DFT results

Compound	Symmetry	Method	Remark	Result
LiVHP3O10	P2/c	r2SCAN+U	-	computed Eg (direct) 1.73 eV
tetragonal ordered Ba0.5Sr0.5MoO4	I-4m2	r2SCAN	-	hole effective mass in the ab plane 3.4 m_0; effective mass of holes in the c direction 5.1 m_0
triclinic La2Te5O13	P-1	r2SCAN+rVV10	-	hole effective mass mh* at 20° to the [111] axis 2.3 m_0; hole effective mass mh* at 10° to the [01−1] axis 3.7 m_0; hole effective mass mh* at 16° to the [1−1−1] axis 6.8 m_0
tetragonal AgIr4Ta3	P4/mmm	r2SCAN	-	crystallographic density Dx 18.28 g/cm^3; average nearest-neighbor distance ⟨dNN⟩ 2.742 Å; cell parameter a 2.929 Å; cell parameter along the c axis 15.03 Å; mean Ag-site bond distance (CN = 12) 2.917 Å
LiLuMnO3	Cmcm	r2SCAN+U	-	CBM effective mass 0.50 m_0
BaNb4O6 (100)/FeP2 (101)	-	r2SCAN+rVV10	this method failed a lab check: work of separation	ideal work of separation (W_sep) 3.19 J/m2
orthorhombic Al3RhPtRu	Amm2	HISS+SOC	-	density of states within about 0.2 eV of the Fermi energy 0.230 states/eV per atom
tetragonal AlAuMg2Te4	I-42m	r2SCAN	-	stiffness matrix element C13 38.33 GPa; stiffness matrix element C33 59.31 GPa; stiffness matrix element C44 20.97 GPa; Poisson's ratio from the Hill-averaged bulk and shear moduli 0.340; aggregate compressional wave velocity VP 3.620 km s⁻¹; polycrystalline transverse sound velocity 1.781 km s⁻¹